When C14 ScOs2 is calculated with GGA-PBEsol, the bulk modulus is 259 GPa.

When rock-salt TiN (Fm-3m) is calculated with GGA-PBEsol, the bulk modulus is 300 GPa. When it is measured, the bulk modulus is 270 GPa (polycrystal, 298 K).

We ran GGA-PBEsol on cubic La4As3P (Pm-3m) and found that its bulk modulus is 73 GPa.

We ran CHGNet 0.3.0 (machine-learned potential) on MoSi2-type AlAu2 (remark: doubtful: it relaxed to a cell whose proportions differ from the given one's by over 8%) and found that its bulk modulus is 108 GPa.

We ran r2SCAN+rVV10 on tetragonal Rb2Nb2O5S (P4mm) and found that its bulk modulus is 70 GPa.

We ran r²SCAN on monoclinic NaB3CN2 (Pm) (NSP calculation) and found that its bulk modulus is 105 GPa.

When W2TaN3 (P-6m2) is calculated with SevenNet-0 (machine-learned potential), the bulk modulus is 369 GPa.

We ran GGA-PBEsol on cubic Li8Se3O (Pm-3m) and found that its bulk modulus is 41 GPa.

When Al3GaAs4 (P-43m) is calculated with GGA-PBEsol, the bulk modulus is 71 GPa.

We ran r²SCAN on monoclinic TbHo2BiO3 (C2/m) and found that its bulk modulus is 109 GPa.

We ran GGA-PBEsol on delta′-LiAl3 (Pm-3m) and found that its bulk modulus is 67 GPa.

We ran r²SCAN on orthorhombic FeNiB2 (Pmn21) and found that its bulk modulus is 255 GPa.